Calculated properties

MgZrCd in P4/nmm, No. 129 | PBEsol | lowest optical phonon at the zone centre (negative if imaginary) 57.55 cm⁻¹ | resistivity from phonons at 300 K (in the basal plane) 19.27 μΩ cm | resistivity from phonons at 300 K (along c) 53.13 μΩ cm | electron-phonon coupling constant λ 0.581 | electrons' mean free path at 300 K 9.289 nm
TaCr4Al3 in P4/mmm, No. 123 | r²SCAN | density 6.797 g/cm³ | mean distance to the nearest neighbour 2.642 Å | lattice constant a 3.086 Å | lattice constant c 12.06 Å | mean distance from the Cr site to its 14 nearest neighbours 2.828 Å
YBiTeO6 in P-31c, No. 163 | r²SCAN | electron density of states mass 0.77 m_e | effective density of conduction states at 300 K 1.7e+19 per cm³ | distance to the next conduction band 1.00 eV | hole mass 0.63 m_e | hole density of states mass 0.61 m_e | effective density of valence states at 300 K 1.2e+19 per cm³
Sr2Fe2Ge2N in C2/m, No. 12 | r²SCAN | Curie Weiss temperature -1450 K